* K2TlIrBr6 (R-3): HSE06 hybrid DFT calculated min. direct gap 2.85 eV, calculated electronic band gap Eg with SOC included 2.45 eV, calculated minimum direct band gap with spin-orbit coupling 2.66 eV
* BiCoIrO6 (P42nm): HSE06 hybrid DFT calculated min. direct gap 1.03 eV